First-principles data

With PBE+D3(BJ), we obtain for BiSbS3 (Cm) a unit cell volume of 737.9 Å³ and a number of atoms in the cell of 30.

Calculations on monoclinic germanium diselenide (C2/c, No. 15) with DFT (r2SCAN) yield a unit-cell volume (48 atoms) of 1348 Å³ and a volume per atom of 28.09 Å³.

With DFT (LDA), we obtain for SnP3 (Pmm2) a unit cell volume (Z = 1) of 73.56 Å³.

With DFT (r2SCAN), we obtain for trigonal Sc6Se5 (P-3m1, No. 164) a volume of the unit cell of 231.9 Å³ and a number of formula units Z of 1.

With DFT (r2SCAN), we obtain for orthorhombic ZrCuKS3 (Cmcm, No. 63) a unit cell volume of 518.6 Å³ and a number of atoms in the cell of 24.

Calculations on monoclinic NiHg7Cs8H8F48 (Cm, No. 8) with DFT (r2SCAN) yield a unit cell volume of 2343 Å³, a number of atoms in the cell of 144 and a volume per atom of 16.27 Å³.

Calculations on tetragonal SnV2 (I4/mmm, No. 139) with PET-OMat-S (machine-learned potential) yield a unit cell volume of 95.79 Å³, a number of atoms in the cell of 6 and a volume per atom of 15.96 Å³.

With DFT (r2SCAN), we obtain for rock-salt KCl (Fm-3m) a unit cell volume of 248.7 Å³, a number of formula units Z of 4 and a volume per atom of 31.09 Å³.